Simulation summary

Y5SnS4 [I4/m] by DFT-r2SCAN -> mean Bader basin volume (Y) 15.8 Å³, mean Bader basin volume (Sn) 37.7 Å³, mean Bader basin volume (S) 28.4 Å³
C10H10FeN12O2 [P21/c] by r2SCAN+rVV10 -> mean Bader basin volume (Fe) 8.3 Å³, mean Bader basin volume (C) 8.8 Å³, mean Bader basin volume (O) 16.4 Å³, mean Bader basin volume (N) 13.0 Å³, mean Bader basin volume (H) 4.1 Å³
ZnAl₂Te₄ (zinc aluminum telluride) [I4̄, no. 82] by r2SCAN+rVV10 -> mean Bader basin volume (Zn) 17.0 Å³, mean Bader basin volume (Al) 8.5 Å³, mean Bader basin volume (Te) 44.7 Å³
LuCuO₃ [Pnma, no. 62] by DFT-r2SCAN -> mean Bader basin volume (Lu) 11.3 Å³, mean Bader basin volume (Cu) 8.0 Å³, mean Bader basin volume (O) 11.6 Å³
V₂Se₃ [P1, no. 1] by DFT-r2SCAN -> mean Bader basin volume (V) 10.8 Å³, mean Bader basin volume (Se) 27.9 Å³
Pd₂Pt₃Al₂ [C2/m, no. 12] by DFT-r2SCAN -> mean Bader basin volume (Pd) 17.7 Å³, mean Bader basin volume (Pt) 19.3 Å³, mean Bader basin volume (Al) 5.4 Å³
YAuAs₂ [Cmce, no. 64] by DFT-r2SCAN -> mean Bader basin volume (Y) 15.1 Å³, mean Bader basin volume (Au) 19.8 Å³, mean Bader basin volume (As) 23.7 Å³
C₃H₇MgNO₇ [P2₁2₁2₁, no. 19] by r2SCAN+rVV10 -> mean Bader basin volume (N) 12.1 Å³, mean Bader basin volume (H) 4.0 Å³, mean Bader basin volume (Mg) 4.6 Å³, mean Bader basin volume (C) 6.3 Å³, mean Bader basin volume (O) 16.3 Å³
Rb2CoO3 [Cmce] by r2SCAN+U -> mean Bader basin volume (Rb) 25.9 Å³, mean Bader basin volume (Co) 9.2 Å³, mean Bader basin volume (O) 17.6 Å³
Ir₃PtB₃ [R3̄, no. 148] by DFT-r2SCAN -> mean Bader basin volume (Ir) 17.1 Å³, mean Bader basin volume (Pt) 15.9 Å³, mean Bader basin volume (B) 6.5 Å³
Nb4MoSi3 [I4/mcm] by DFT-r2SCAN -> mean Bader basin volume (Nb) 14.6 Å³, mean Bader basin volume (Mo) 15.7 Å³, mean Bader basin volume (Si) 16.9 Å³
Pu₂Se₃ (plutonium sesquiselenide) [Pnma, no. 62] by r2SCAN+rVV10 -> mean Bader basin volume (Pu) 21.0 Å³, mean Bader basin volume (Se) 28.7 Å³
LiAg(NO₃)₂ [C2/c, no. 15] by DFT-r2SCAN -> mean Bader basin volume (Li) 3.7 Å³, mean Bader basin volume (Ag) 18.3 Å³, mean Bader basin volume (N) 5.7 Å³, mean Bader basin volume (O) 13.8 Å³
Na₂TeO₃ (sodium tellurite) [P2₁/c, no. 14] by DFT-r2SCAN -> mean Bader basin volume (Na) 8.4 Å³, mean Bader basin volume (Te) 18.1 Å³, mean Bader basin volume (O) 17.1 Å³
CsCrI3 [Pbcn] by r2SCAN+U+rVV10 -> mean Bader basin volume (Cs) 40.5 Å³, mean Bader basin volume (Cr) 13.5 Å³, mean Bader basin volume (I) 47.2 Å³
TiBi4 [P4/mcc] by r2SCAN+rVV10 -> mean Bader basin volume (Ti) 12.4 Å³, mean Bader basin volume (Bi) 33.4 Å³